Task: estimate the r2SCAN+rVV10 result for Fm-3m Au(111) on Fm-3m BaF2(111) (remark: this method failed a lab check: work of separation).
Answer: ideal work of separation (W_sep) 0.452 J/m2

Q: What does r2SCAN+rVV10 give for La(001) on CaF2(111) (fluorite structure) (remark: this method failed a lab check: a work of adhesion's change between two substrates)?
A: The separation work is 0.53 J/m2, the work of adhesion Wad (at most 2γ_metal) is 0.53 J/m2 and the angle of contact is 112 °.